GaGdO$_3$ in Pnma by DFT (r2SCAN) -> 300 K volume 11.35 A^3/atom, theoretical density at a temperature of 300 K 8.05 g/cm^3, static bulk modulus 196 GPa, volumetric elastic modulus at 0 K 191 GPa, volumetric elastic modulus at 300 K 188 GPa, heat capacity at constant pressure (T = 300 K) 100.5 J/(mol K)
Mo$_3$WSe$_8$ in P$\bar{6}$m2 by r2SCAN+rVV10 -> 300 K volume 20.82 A^3/atom, theoretical density at a temperature of 300 K 7.33 g/cm^3, static bulk modulus 38 GPa, volumetric elastic modulus at 0 K 38 GPa, volumetric elastic modulus at 300 K 36 GPa, heat capacity at constant pressure (T = 300 K) 276 J/(mol K)